Computed values

| compound | symmetry | system | theory | remark | result |
|---|---|---|---|---|---|
| La2Y3Se4 | Immm | - | r2SCAN+rVV10 | - | net magnetic moment μ 0.13 Bohr magnetons per atom |
| 9R-BaMnO3 | - | - | r2SCAN+U shifted to the HSE06 gap | - | refractive index extrapolated to infinite wavelength 2.28; optical dielectric constant 5.18; refractive index at 589 nm 2.39; long-wavelength refractive-index anisotropy 0.147; birefringence at 589 nm 0.176; Abbe number Vd 15 |
| Pt6Ga8Ge | R-3 | - | r2SCAN | - | 5d-projected local density of states at the Fermi level per eV per platinum atom 0.13; 4s-projected local density of states at the Fermi level per eV per gallium atom 0.064; 4p-projected local density of states at the Fermi level per eV per gallium atom 0.13; 4s-projected local density of states at the Fermi level per eV per germanium atom 0.081; 4p-projected local density of states at the Fermi level per eV per germanium atom 0.18 |
| Hg2Zn4TeSSe4 | C2 | +1.2% shear deformation between [100] and [010] | PBEsol | without LO-TO splitting | ω_max(Γ) 291 1/cm |
| La3Al4Sn2 | C2/m | - | r2SCAN | - | elastic constant C44 50.5 GPa; elastic constant C55 40.5 GPa; elastic constant C66 55.0 GPa; elastic constant C15 -16.8 GPa; elastic constant C25 -4.1 GPa; elastic constant C35 -15.0 GPa |
| Sc4Ga2CN | P-3m1 | neutral Va_N center, 32-site supercell | r2SCAN | - | DOS within ~0.4 eV of EF 0.445 states/eV per atom |
| Sr3In2P4 | C2/c | - | r2SCAN+rVV10 | - | bulk modulus K 51 GPa |
| TiMn2B2 | I4/mmm | - | r2SCAN | - | 3d-projected local density of states at the Fermi level per eV per titanium atom 0.79; 3d-projected local density of states at the Fermi level per eV per manganese atom 0.96; 2p-projected local density of states at the Fermi level per eV per boron atom 0.099 |